Simulation summary

According to r2SCAN meta-GGA, V2RuPt (space group Cmmm) has a bulk modulus of 244 GPa. According to r2SCAN meta-GGA, AgPbSF (space group P4/nmm) has a quadrupole coupling size (S) of 4.86 MHz, a highest NQR line (S) of 2.43 MHz, a field gradient Vzz (F) of 0.72 ×10²¹ V/m² and a field gradient's asymmetry (F) of 0.00. According to r2SCAN meta-GGA, TiMnAl$_2$ (102) (space group #123) (top layer TiMnAl$_2$, then TiMnAl$_2$) has a work function of 4.46 eV. At the r2SCAN+U shifted to the HSE06 gap level, PbMnNpO5 (space group P-1) shows a refractive index at 589 nm (at 53° from b) of 2.26, a refractive index at 589 nm (at 30° from a) of 2.45 and a refractive index at 589 nm (at 28° from c) of 2.48. At the r2SCAN meta-GGA level, ZnSnGe$_2$O$_6$ (space group #15) (at 300 K) shows a lattice thermal conductivity (a) of 1.2 W/(m K), a lattice thermal conductivity (b) of 0.73 W/(m K) and a lattice thermal conductivity (c) of 1.7 W/(m K). At the HSE06 hybrid DFT level, C$_{18}$H$_{24}$N$_{10}$O$_{12}$Zn (space group #2) shows a computed least direct gap of 3.97 eV and a computed band gap with spin-orbit coupling of 3.91 eV. At the r2SCAN+D3(BJ)+SOC level, neutral Va$_\text{Bi}$ in Ag$_3$GaBi$_3$S$_8$ (space group #166) (30-atom cell) shows a density of states within about 0.4 eV of the Fermi level of 0.469 states/eV per atom. At the r2SCAN with HSE06 band edges level, Li$_\text{Mg}$ in ordered MgSn$_{0.5}$Ge$_{0.5}$N$_2$ (space group #31) (remark: further charges may be stable) shows a zero phonon line (electron capture at charge 0) of 1.69 eV, a relaxation energy (electron capture at charge 0) of 0.56 eV, a mean phonon energy (electron capture at charge 0) of 56 meV, a lower bound on the Huang Rhys factor (electron capture at charge 0) of 9.9, a classical barrier to nonradiative capture (electron capture at charge 0) of 0.58 eV and an emission peak if radiative (electron capture at charge 0) of 1.14 eV.